Simulation summary

scheelite-type BaWO4 by r²SCAN+rVV10 → magnetic moment 0.00 μB/formula unit
HfNbMn4 [R3m] by r2SCAN → magnetic moment 4.61 μB/formula unit
CuAuGeSe3 [I222] by r²SCAN+rVV10 → magnetic moment 0.00 μB/formula unit
CaTe2Br [P-3m1] by r²SCAN+rVV10 → magnetic moment 0.00 μB/formula unit
BaSrNiCu2 [Cmcm] by r2SCAN → magnetic moment 0.00 μB/formula unit
Mn2Co4Al3In3 [I4/mmm] by HISS (remark: another spin order may be lower) → magnetic moment 14.07 μB/formula unit
tavorite-type LiMn(PO4)F by r²SCAN+U → magnetic moment 0.00 μB/formula unit
Sr2Ni7F18 [P-1] by PBE+U (remark: another spin order may be lower) → magnetic moment 2.00 μB/formula unit
filled skutterudite SrFe4Sb12 by r2SCAN → magnetic moment 0.00 μB/formula unit
AgMn2InTe4 [I-42m] by r2SCAN → magnetic moment 0.00 μB/formula unit
Zn2Cr3O8 [C2/m] by PBEsol+SOC (remark: another spin order may be lower) → magnetic moment 6.00 μB/formula unit
alpha-GeSe [Pnma] by r²SCAN+D4 → magnetic moment 0.00 μB/formula unit
SrNdTi2O6 [Pmn21] by PBE (remark: 4f moments left out) → magnetic moment 0.00 μB/formula unit
TaBS [R-3m] by r²SCAN+rVV10 → magnetic moment 0.00 μB/formula unit
Cs3GaNb4W4O24 [P1] by r²SCAN+U → magnetic moment 0.00 μB/formula unit
KSrSb [Pnma] by PBE → magnetic moment 0.00 μB/formula unit